First-principles data

Compound  Symmetry  Case  Functional  Remark  K_0 [GPa]  lab value
ordered FrZn0.5Cd0.5As  P-6m2  (1,1) superlattice  GGA-PBEsol  -  30  -
InSbTi6  Pm-3  -  GGA-PBEsol  -  124  -
FeTiF6  P-1  -  r2SCAN+U  -  16  -
MnO4Rh  I41md  -  r²SCAN  -  261  -
Ir7Si  Fm-3m  -  r²SCAN  -  353  -
Ag8Al2P  C2/m  -  PET-OMat-S (machine-learned potential)  -  81  -
CaGa3  Pm-3m  -  r²SCAN  -  50  -
Ni2ScSi2  Fmmm  -  PET-OMAD-S (machine-learned potential)  -  147  -
Sc2Zr3  R-3m  -  r²SCAN  -  71  -
FeLa2Te  R-3m  same cell size and shape as La2GaTe  SevenNet-l3i5 (machine-learned potential)  doubtful: it relaxed to a cell whose proportions differ from the given one's by over 8%  20  -
scrutinyite (lead dioxide)  -  -  r2SCAN+rVV10  -  125  bulk modulus 141 GPa (II)
BaCaSb4  Pm  -  r2SCAN+rVV10  -  36  -
Al2MgSe4  Fd-3m  -  r²SCAN  -  70  -
BaPt3Si  P4mm  -  r²SCAN  -  127  -
S2Sc2Se  Immm  -  r²SCAN  -  61  -
L10 PtV  -  -  r²SCAN  -  223  -